DFT results

Sn2Ge3SSe4 (R3m); MACE-MPA-0 (machine-learned potential); unit cell volume (hexagonal axes): 743.0 Å³; number of atoms in the cell: 30
Nb3Na2RbO9 (P3c1, No. 158); DFT-r2SCAN; unit cell volume: 382.2 Å³; number of formula units Z: 2; volume per atom: 12.74 Å³
Y15Ag16InSe32 (P1); DFT-HSE06; cell volume (Z = 1): 1601 Å³
Sn7Cu2Ca6 (C2/m, No. 12); DFT-r2SCAN; volume of the conventional unit cell: 799.2 Å³; number of formula units Z: 2
sphalerite ZnSe; PW91; conventional cell volume: 187.5 Å³; number of formula units Z: 4; volume per atom: 23.44 Å³
Al6Si5 (R-3c, No. 167); DFT-r2SCAN; unit cell volume (hexagonal axes, Z = 6): 1270 Å³
NbZrC2 (R-3m, No. 166); PET-OMAD-S (machine-learned potential); volume of the unit cell (hexagonal axes, Z = 3): 141.3 Å³
PdNi (Pm-3m); DFT-PBE; unit cell volume (Z = 1): 26.59 Å³
GaPtTi (Cm, No. 8); DFT-r2SCAN; conventional cell volume (Z = 4): 203.9 Å³
GeHf5N8 (I-4, No. 82); PET-OMat-S (machine-learned potential); unit cell volume: 370.4 Å³; number of atoms in the cell: 28
NpCl3 (P63/m); DFT-r2SCAN; conventional cell volume (Z = 2): 205.0 Å³
CuPdMgGe (F-43m, No. 216); DFT-r2SCAN; volume of the unit cell (16 atoms): 234.0 Å³; volume per atom: 14.63 Å³
Sn2Ti6N (P-3m1, No. 164); DFT-r2SCAN; conventional cell volume: 145.4 Å³; number of formula units Z: 1; volume per atom: 16.16 Å³
AlBP2 (C2/m, No. 12); rVV10; cell volume V (16 atoms): 257.2 Å³; volume per atom: 16.07 Å³
Y5InSe4 (I4/m); DFT-r2SCAN; conventional cell volume: 505.2 Å³; number of formula units Z: 2
Al8Mg8LaSr2CsN16 (I4/m, No. 87); DFT-r2SCAN; volume of the unit cell: 901.4 Å³; number of formula units Z: 2
Sc3Ni4P4 (Immm); DFT-r2SCAN; unit-cell volume (Z = 2): 293.3 Å³
Mo3Ta4 (C2/m, No. 12); SevenNet-l3i5 (machine-learned potential); volume of the conventional unit cell: 239.6 Å³; number of atoms in the cell: 14
δ-MoN (P63mc); BEEF-vdW; cell volume: 163.0 Å³; number of formula units Z: 8
GaIn6As3Sb4 (Cm, No. 8); DFT-r2SCAN; conventional cell volume: 876.1 Å³; number of atoms in the cell: 28; volume per atom: 31.29 Å³
KCl7 (P21/m); DFT-r2SCAN; unit-cell volume (Z = 2): 484.0 Å³; volume per atom: 30.25 Å³
antifluorite Li2Te; DFT-PBEsol; unit cell volume: 269.3 Å³; number of atoms in the cell: 12; volume per atom: 22.44 Å³
SnSrSe2 (P4/mmm, No. 123); DFT-PBE; conventional cell volume: 118.7 Å³; number of atoms in the cell: 4
Al2BiLaO6 (P-3m1, No. 164); SevenNet-0 (machine-learned potential); unit-cell volume (10 atoms): 134.5 Å³
rutile-type WO2; SCAN; unit cell volume (Z = 2): 65.46 Å³
Ca5P8 (C2/m, No. 12); DFT-PBEsol; unit cell volume: 567.6 Å³; number of atoms in the cell: 26
Tl2SbF5 (Cmcm, No. 63); DFT-r2SCAN; unit cell volume (32 atoms): 600.3 Å³
SnSbSe (Pnna, No. 52); r²SCAN+rVV10; volume of the unit cell (Z = 8): 805.5 Å³; volume per atom: 33.56 Å³
sulvanite-type TaCu3S4; DFT-PBE; unit cell volume: 171.5 Å³; number of formula units Z: 1; volume per atom: 21.43 Å³
PuSr2Cs3O6 (C2/m, No. 12); r²SCAN+U; unit-cell volume: 482.4 Å³; number of formula units Z: 2; volume per atom: 20.10 Å³
Zn2GeO4 (Pnma, No. 62); DFT-r2SCAN; volume of the unit cell: 366.8 Å³; number of atoms in the cell: 28
Ru2Ni3Co3 (Pmmm, No. 47); PET-OMat-S (machine-learned potential); cell volume V (8 atoms): 92.45 Å³